Calculated properties

r2SCAN run on orthorhombic Pd3Te2 (space group Cmcm, no. 63), tungsten dissolved at low concentration (remark: it replaces Pd) finished: heat of solution at saturation = 1.73 eV, change of volume = 0.8 Å³ per solute atom
r2SCAN run on tetragonal Hf2Si (space group I4/mcm, no. 140), phosphorus dissolved at low concentration (remark: it replaces Si) finished: heat of solution at saturation = -0.06 eV, change of volume = -3.1 Å³ per solute atom
r2SCAN run on cubic Ti3W (space group Fm-3m, no. 225), phosphorus dissolved at low concentration (remark: it replaces W) finished: heat of solution at saturation = 1.10 eV, change of volume = -1.8 Å³ per solute atom
r2SCAN run on Sr2Cr3As2O2 (space group I4/mmm), dilute Si solute (remark: it replaces As) finished: heat of solution at saturation = 2.59 eV, change of volume = -2.1 Å³ per solute atom
r2SCAN run on B31 NiSi, phosphorus dissolved at low concentration (remark: it replaces Si) finished: heat of solution at saturation = 0.18 eV, change of volume = -0.1 Å³ per solute atom
r2SCAN run on hexagonal W2N (space group P63/mmc, no. 194), dilute oxygen-on-nitrogen substitution (ON) finished: heat of solution at saturation = 1.57 eV, change of volume = 0.3 Å³ per solute atom, strongest binding with a neighbouring vacancy = 0.70 eV
r2SCAN run on AlB2-type HfB2 (space group P6/mmm), dilute Mg solute on Hf's site finished: heat of solution at saturation = -0.08 eV, change of volume = -1.0 Å³ per solute atom
r2SCAN run on cubic ordered Sn0.125Ge0.875 (space group P-43m, no. 215), arsenic dissolved at low concentration (remark: it replaces Sn) finished: heat of solution at saturation = 0.42 eV, change of volume = -3.4 Å³ per solute atom
r2SCAN run on tetragonal CoCu2Al7 (space group P4/mnc, no. 128), tin dissolved at low concentration (remark: it replaces Al) finished: heat of solution at saturation = 0.86 eV, change of volume = 7.4 Å³ per solute atom
r2SCAN run on orthorhombic Co2Ge (space group Pnma, no. 62), dilute boron-on-germanium substitution (BGe) finished: heat of solution at saturation = 0.89 eV, change of volume = -4.7 Å³ per solute atom
r2SCAN run on Sr2AuN (space group Cmcm), dilute Al solute (remark: it replaces Sr) finished: heat of solution at saturation = 1.03 eV, change of volume = -22.0 Å³ per solute atom
r2SCAN run on monoclinic CoFe2Se4 (space group C2/m, no. 12), manganese dissolved at low concentration (remark: it replaces Fe) finished: heat of solution at saturation = 0.10 eV, change of volume = 2.9 Å³ per solute atom, solute moment = 3.6 μB
r2SCAN run on orthorhombic Mn3Sn2 (space group Pnma, no. 62), iridium dissolved at low concentration (remark: it replaces Mn) finished: heat of solution at saturation = 0.26 eV, change of volume = -0.4 Å³ per solute atom, solute moment = 0.3 μB
r2SCAN run on Ti2AlN (space group P63/mmc), dilute Fe solute (remark: it replaces Al) finished: heat of solution at saturation = 0.70 eV, change of volume = -1.4 Å³ per solute atom, solute moment = 2.9 μB
r2SCAN run on monoclinic V3Te4 (space group C2/m, no. 12), copper dissolved at low concentration (remark: it replaces V) finished: heat of solution at saturation = 0.40 eV, change of volume = -4.6 Å³ per solute atom, solute moment = -0.1 μB
r2SCAN run on orthorhombic Zr2Ga3 (space group Fdd2, no. 43), silicon dissolved at low concentration (remark: it replaces Ga) finished: heat of solution at saturation = 0.34 eV, change of volume = -2.8 Å³ per solute atom
r2SCAN run on MnPt (space group P4/mmm), dilute Ti solute (remark: it replaces Mn) finished: heat of solution at saturation = 0.20 eV, change of volume = 2.6 Å³ per solute atom, solute moment = 0.6 μB
r2SCAN run on TiAl3 (space group I4/mmm), dilute Te solute (remark: it replaces Al) finished: heat of solution at saturation = 1.40 eV, change of volume = 7.2 Å³ per solute atom
r2SCAN run on PbOsO3 (space group Fd-3m), dilute V solute (remark: it replaces Os) finished: heat of solution at saturation = 0.65 eV, change of volume = -1.1 Å³ per solute atom, solute moment = 1.0 μB
r2SCAN run on oP10-CrB4, platinum dissolved at low concentration (remark: it replaces Cr) finished: heat of solution at saturation = 2.67 eV, change of volume = 6.7 Å³ per solute atom
r2SCAN run on hexagonal V2GaC (space group P63/mmc, no. 194), gold dissolved at low concentration (remark: it replaces Ga) finished: heat of solution at saturation = 0.07 eV, change of volume = 3.5 Å³ per solute atom
r2SCAN run on trigonal Ti6Sn2O (space group P-3m1, no. 164), cobalt dissolved at low concentration (remark: it replaces Ti) finished: heat of solution at saturation = 0.91 eV, change of volume = -4.1 Å³ per solute atom, solute moment = 1.8 μB